Computed values

CsGe2SbCl8 [P-1] by r²SCAN+rVV10 => field gradient Vzz (Cs) 1.74 ×10²¹ V/m², field gradient's asymmetry (Cs) 0.34, quadrupole coupling size (Cs) 0.144 MHz, highest NQR line (Cs) 0.031 MHz, field gradient Vzz (Ge) -15.5 ×10²¹ V/m², field gradient's asymmetry (Ge) 0.09
C13H15CuN3O5 [Pc] by r²SCAN+rVV10 => field gradient Vzz (Cu) -10.6 ×10²¹ V/m², field gradient's asymmetry (Cu) 0.21, quadrupole coupling size (Cu) 56.7 MHz, highest NQR line (Cu) 28.5 MHz
RbCdHfF7 [Cmcm] by r2SCAN => field gradient Vzz (Rb) -4.33 ×10²¹ V/m², field gradient's asymmetry (Rb) 0.61, quadrupole coupling size (Rb) 14.0 MHz, highest NQR line (Rb) 7.42 MHz, field gradient Vzz (Cd) -4.55 ×10²¹ V/m², field gradient's asymmetry (Cd) 0.98
SrAu7In2Si2 [C2/m] by r2SCAN => field gradient Vzz (Sr) -2.92 ×10²¹ V/m², field gradient's asymmetry (Sr) 0.07, quadrupole coupling size (Sr) 21.5 MHz, highest NQR line (Sr) 3.59 MHz, field gradient Vzz (In) -16.3 ×10²¹ V/m², field gradient's asymmetry (In) 0.06
TlSn5Br12 [C2/m] by r²SCAN+rVV10 => field gradient Vzz (Tl) 5.38 ×10²¹ V/m², field gradient's asymmetry (Tl) 0.03
Mg6In5Sn [Cmmm] by r2SCAN => field gradient Vzz (Sn) -8.12 ×10²¹ V/m², field gradient's asymmetry (Sn) 0.09
K3LiRhO4 [C2/c] by r2SCAN => field gradient Vzz (Li) -0.115 ×10²¹ V/m², field gradient's asymmetry (Li) 0.75, quadrupole coupling size (Li) 0.111 MHz, highest NQR line (Li) 0.061 MHz, field gradient Vzz (Rh) 11.4 ×10²¹ V/m², field gradient's asymmetry (Rh) 0.18
CsCoHP3O10 [C2] by r²SCAN+U => field gradient Vzz (Cs) 7.82 ×10²¹ V/m², field gradient's asymmetry (Cs) 0.41, quadrupole coupling size (Cs) 0.649 MHz, highest NQR line (Cs) 0.137 MHz, field gradient Vzz (Co) 19.7 ×10²¹ V/m², field gradient's asymmetry (Co) 0.61
ScPt2Sn [Pmmn] by r2SCAN => field gradient Vzz (Sc) 0.37 ×10²¹ V/m², field gradient's asymmetry (Sc) 0.69, quadrupole coupling size (Sc) 1.94 MHz, highest NQR line (Sc) 0.396 MHz, field gradient Vzz (Sn) -8.25 ×10²¹ V/m², field gradient's asymmetry (Sn) 0.05
Y4RuIn [F-43m] by r2SCAN => field gradient Vzz (Ru) 6.74 ×10²¹ V/m², field gradient's asymmetry (Ru) 0.00, quadrupole coupling size (Ru) 74.9 MHz, highest NQR line (Ru) 22.5 MHz, field gradient Vzz (In) 9.67 ×10²¹ V/m², field gradient's asymmetry (In) 0.00
Ni5Te [P-62m] by r2SCAN => field gradient Vzz (Te) 1.74 ×10²¹ V/m², field gradient's asymmetry (Te) 0.00
KAg2FeV2O8 [P-3] by r²SCAN+U => field gradient Vzz (Fe) -0.69 ×10²¹ V/m², field gradient's asymmetry (Fe) 0.05, field gradient Vzz (V) -1.43 ×10²¹ V/m², field gradient's asymmetry (V) 0.01, quadrupole coupling size (V) 1.80 MHz, highest NQR line (V) 0.386 MHz
Cs4Ag3CuF12 [Im-3m] by r²SCAN+U => field gradient Vzz (Cs) -4.20 ×10²¹ V/m², field gradient's asymmetry (Cs) 0.00, quadrupole coupling size (Cs) 0.349 MHz, highest NQR line (Cs) 0.075 MHz, field gradient Vzz (Ag) -7.49 ×10²¹ V/m², field gradient's asymmetry (Ag) 0.00
Ca3MgAu6Ge4 [Imm2] by r2SCAN => field gradient Vzz (Mg) 0.44 ×10²¹ V/m², quadrupole coupling size (Mg) 2.09 MHz, highest NQR line (Mg) 0.628 MHz
Ir4SnBi12 [Im-3] by r²SCAN+rVV10 => field gradient Vzz (Sn) 0.00 ×10²¹ V/m², field gradient Vzz (Bi) -38.7 ×10²¹ V/m², field gradient's asymmetry (Bi) 0.82, quadrupole coupling size (Bi) 395 MHz, highest NQR line (Bi) 62.1 MHz
NaAuSnTe2 [P2/c] by r²SCAN+rVV10 => field gradient Vzz (Te) -37.2 ×10²¹ V/m², field gradient's asymmetry (Te) 0.60
Y6RuTe2 [P-62m] by r²SCAN+rVV10 => field gradient Vzz (Ru) 9.21 ×10²¹ V/m², field gradient's asymmetry (Ru) 0.00, quadrupole coupling size (Ru) 102 MHz, highest NQR line (Ru) 30.7 MHz, field gradient Vzz (Te) -7.69 ×10²¹ V/m², field gradient's asymmetry (Te) 0.00
Y2CoCdC [P4/mmm] by r2SCAN => field gradient Vzz (Cd) -2.66 ×10²¹ V/m², field gradient's asymmetry (Cd) 0.00, field gradient Vzz (C) -2.46 ×10²¹ V/m², field gradient's asymmetry (C) 0.00
MoNi6Rh [Fmmm] by r2SCAN => field gradient Vzz (Mo) -2.73 ×10²¹ V/m², field gradient's asymmetry (Mo) 0.75, quadrupole coupling size (Mo) 1.45 MHz, highest NQR line (Mo) 0.400 MHz, field gradient Vzz (Rh) 7.92 ×10²¹ V/m², field gradient's asymmetry (Rh) 0.36
C9H5ClCrO3 [P212121] by r²SCAN+rVV10 => field gradient Vzz (Cr) 3.48 ×10²¹ V/m², field gradient's asymmetry (Cr) 0.03, quadrupole coupling size (Cr) 12.6 MHz, highest NQR line (Cr) 6.32 MHz, field gradient Vzz (Cl) 36.8 ×10²¹ V/m², field gradient's asymmetry (Cl) 0.12
LiVTe2 [C2/m] by r2SCAN => field gradient Vzz (Li) -0.03 ×10²¹ V/m², field gradient Vzz (V) -5.22 ×10²¹ V/m², field gradient's asymmetry (V) 0.76, quadrupole coupling size (V) 6.56 MHz, highest NQR line (V) 1.32 MHz, field gradient Vzz (Te) 10.2 ×10²¹ V/m²
BaDyFe2O5 [Pmma] by r²SCAN+U => field gradient Vzz (Ba) 7.92 ×10²¹ V/m², field gradient's asymmetry (Ba) 0.22, quadrupole coupling size (Ba) 45.2 MHz, highest NQR line (Ba) 22.8 MHz
UMoC2 [Pnma] by r2SCAN => field gradient Vzz (Mo) 7.45 ×10²¹ V/m², field gradient's asymmetry (Mo) 0.63, quadrupole coupling size (Mo) 3.96 MHz, highest NQR line (Mo) 1.11 MHz
C10H6Cl4CuI2N2 [C2/m] by r²SCAN+rVV10 => field gradient Vzz (Cu) -11.9 ×10²¹ V/m², field gradient's asymmetry (Cu) 0.14, quadrupole coupling size (Cu) 63.1 MHz, highest NQR line (Cu) 31.7 MHz, field gradient Vzz (N) -5.18 ×10²¹ V/m², field gradient's asymmetry (N) 0.22